Computed values

We ran SevenNet-l3i5 (machine-learned potential) on orthorhombic Co2C (Pnnm, orthorhombic) (+1.6% uniaxial strain along [001]) and found that its elastic strain energy is 1.387 meV/atom and its uniaxial tensile stress (negative in compression) is 3.095 GPa.
When orthorhombic Sc2ZrAu4Zn2 (Amm2, orthorhombic) is calculated with r2SCAN meta-GGA, the distance between the nearest gold and zinc atoms is 2.61 Å, the nearest-neighbour spacing d(Au–Au) is 2.84 Å, the distance between the nearest scandium and gold atoms is 2.84 Å and the distance between the nearest zirconium and gold atoms is 2.89 Å.
We ran r2SCAN meta-GGA on tetragonal SrZnO2 (I-42d, tetragonal) and found that its Sr-site V_zz is 10.3 ×10²¹ V/m², its electric field gradient asymmetry η at the strontium nucleus is 0.00, its Sr NQCC (absolute value) is 76.1 MHz, its highest Sr NQR frequency is 12.7 MHz, its Zn-site V_zz is 6.65 ×10²¹ V/m² and its electric field gradient asymmetry η at the zinc nucleus is 0.00.
We ran r2SCAN meta-GGA on MgSnF6 (R-3) and found that its phonon free energy at 50 K is 56 meV/atom, its phonon free energy at 100 K is 54 meV/atom, its phonon free energy at 200 K is 43 meV/atom, its phonon free energy at 298 K is 24 meV/atom, its phonon free energy at 600 K is -74 meV/atom and its phonon free energy at 1000 K is -261 meV/atom.
When monoclinic CoNi8Rh4 (C2/m, monoclinic) is calculated with r2SCAN meta-GGA, the bulk modulus K is 223 GPa.
We ran HSE06 hybrid DFT on rhombohedral Ba4TiRu3O12 (R-3m, rhombohedral) and found that its calculated band gap E_g is 1.34 eV.
When Pnma NiSi(111) on Pnma PbBr2(001) is calculated with r2SCAN+rVV10 with HSE06 band edges (remark: this method failed a lab check: a barrier's change between two metals on one substrate), the hole injection barrier is 2.57 eV.
We ran DFT (PBEsol) on cubic RhAsS (P2_13, cubic) and found that its mean atomic volume is 15.9 Å3/atom.
We ran DFT (PBEsol) on orthorhombic ordered Ge0.25Sn0.625Si0.125 (Cmm2, orthorhombic) (+3% biaxial strain in the (001) plane) and found that its lowest optical-branch frequency at the BZ center (negative for an imaginary mode) is 41.75 1/cm.
When CrRuGa (P3m1) is calculated with r2SCAN meta-GGA, the heat of formation is -0.13 eV per atom.
We ran r2SCAN meta-GGA on the (011) surface of orthorhombic Sr10Al4Si6O (Immm, orthorhombic) (terminated by half a layer of SrO over Si) and found that its directionally averaged tensile surface stress is 0.6 N/m.
When SrCaGe (100)/HoAuSn (100) is calculated with r2SCAN+rVV10, the work of separation W_sep is 1.29 J m-2, the minimum distance across the interface d_min is 2.52 Å and the interface dipole barrier is -1.84 eV.
When monoclinic CaPdSi (P2_1/c, monoclinic) is calculated with r2SCAN meta-GGA, the Drude plasma energy is 2.9 eV, the Fermi-surface rms of the electron group velocity is 0.41 ×10⁶ m/s, the electron–phonon coupling-weighted log-average phonon energy ħω_log is 14 meV, the coupling-weighted RMS phonon energy is 20 meV, the electron-phonon coupling constant λ times mean square phonon energy is 210 meV² and the median phonon energy weighted by α²F(ω)/ω is 13 meV.
We ran HSE06 hybrid DFT on trigonal Cs3P2Cl9 (P-3m1, trigonal) and found that its calculated band gap E_g is 2.75 eV.
When monoclinic NaLiTeSe3 (P2_1/m, monoclinic) is calculated with r2SCAN+rVV10, the electron band mass is 0.24 m_0.
We ran DFT-LDA on orthorhombic AlNbO4 (Cmmm, orthorhombic) and found that its m_h* (harmonic average over directions) is 1.599 m_0.